antifluorite dimagnesium carbide / HSE06 / unit cell volume 158.5 Å³ / number of formula units Z 4 / volume per atom 13.21 Å³
α-WB [I41/amd] / PBEsol / unit cell volume 164.1 Å³ / number of atoms in the cell 16
hexagonal W5RuN6 [P-6m2] / PBEsol / unit cell volume (12 atoms) 121.0 Å³
cubic Sr2AlNbO6 (strontium aluminum niobate) [Fm-3m] / HSE06 / cell volume (Z = 4) 469.1 Å³
monoclinic LiV4O8 [Pm] / r2SCAN+U / conventional cell volume 134.5 Å³ / number of formula units Z 1
C-type aluminum metaphosphate / r²SCAN / unit cell volume (156 atoms) 1791 Å³ / volume per atom 11.48 Å³
SrLa3Cr4O12 [Cm] / r2SCAN+U / unit cell volume (Z = 2) 463.6 Å³
rhombohedral ordered Hf0.5Ti0.5 [R-3m] / PBEsol / unit cell volume (hexagonal axes) 115.5 Å³ / number of atoms in the cell 6 / volume per atom 19.25 Å³